{"formula": "Rb2LiIrI2Br4", "sg": "C2/m", "xc": "vdW-DF2", "unit cell volume [Å³]": 707.9, "number of formula units Z": 2, "volume per atom [Å³]": 35.39}
{"formula": "AgMo", "sg": "P4/nmm", "xc": "AM05", "unit cell volume (Z = 2) [Å³]": 64.63, "volume per atom [Å³]": 16.16}
{"formula": "Cr2WSe5", "sg": "P-3", "xc": "r²SCAN+rVV10", "unit cell volume (Z = 8) [Å³]": 1322, "volume per atom [Å³]": 20.65}
{"formula": "NbVN2", "sg": "P-6", "xc": "PBEsol", "unit cell volume [Å³]": 123.6, "number of formula units Z": 3, "volume per atom [Å³]": 10.30}
{"formula": "InB3N4", "sg": "Amm2", "xc": "r2SCAN", "unit cell volume [Å³]": 157.0, "number of atoms in the cell": 16}
{"formula": "Ta5W4Mo", "sg": "P4/mmm", "xc": "HISS", "unit cell volume [Å³]": 166.4, "number of formula units Z": 1, "volume per atom [Å³]": 16.64}
{"formula": "Ra2PtAu2", "sg": "Cmcm", "xc": "r2SCAN", "unit cell volume [Å³]": 617.6, "number of formula units Z": 4}
{"formula": "Zr3I5Cl", "sg": "P2_1/m", "xc": "r²SCAN+rVV10", "unit cell volume (Z = 2) [Å³]": 556.9, "volume per atom [Å³]": 30.94}
{"formula": "B1 AgBr", "xc": "PBE", "unit cell volume (Z = 4) [Å³]": 199.0}
{"formula": "SnSi11", "sg": "Pmm2", "xc": "SevenNet-0 (machine-learned potential)", "unit cell volume (12 atoms) [Å³]": 255.2}
{"formula": "Ba2CaIr4Ge4", "sg": "Cmcm", "xc": "r2SCAN", "unit cell volume (Z = 4) [Å³]": 953.5, "volume per atom [Å³]": 21.67}
{"formula": "Ca2NbSnO6", "sg": "Pmm2", "xc": "PBE", "unit cell volume [Å³]": 138.1, "number of formula units Z": 1}
{"formula": "ScZrRh6", "sg": "P4/mmm", "xc": "PBEsol", "unit cell volume (Z = 1) [Å³]": 118.4}
{"formula": "DyFeO3", "sg": "R3c", "xc": "r2SCAN", "unit cell volume (hexagonal axes, Z = 6) [Å³]": 346.8}
{"formula": "YScAl2O6", "sg": "P2_1/c", "xc": "PBEsol", "unit cell volume (Z = 2) [Å³]": 226.2}
{"formula": "Rb6TcP4", "sg": "P6_3mc", "xc": "r²SCAN+rVV10", "unit cell volume (Z = 2) [Å³]": 758.6}
{"formula": "Zr2NbTc3", "sg": "P-3m1", "xc": "r²SCAN+rVV10", "unit cell volume [Å³]": 101.3, "number of formula units Z": 1}
{"formula": "ZrSi5N8", "sg": "I-4", "xc": "GFN1-xTB (tight binding)", "unit cell volume (Z = 2) [Å³]": 308.7}
{"formula": "Ag2CuPTe4", "sg": "I-42m", "xc": "HSEsol", "unit cell volume (16 atoms) [Å³]": 447.8, "volume per atom [Å³]": 27.99}
{"formula": "TaTe4", "sg": "P4/mcc", "xc": "r2SCAN", "unit cell volume [Å³]": 303.0, "number of formula units Z": 2}
{"formula": "RbKLi2S2", "sg": "P4mm", "xc": "r2SCAN", "unit cell volume [Å³]": 135.6, "number of atoms in the cell": 6}
{"formula": "BeSe", "sg": "P-3m1", "xc": "HSE06+D3", "unit cell volume (4 atoms) [Å³]": 73.55}
{"formula": "zinc blende HfC", "xc": "PET-MAD-S 1.6+D3(BJ) (machine-learned potential)", "unit cell volume [Å³]": 125.7, "number of atoms in the cell": 8}
{"formula": "K2GeBr6", "sg": "I4/m", "xc": "HSE06", "unit cell volume [Å³]": 585.6, "number of atoms in the cell": 18}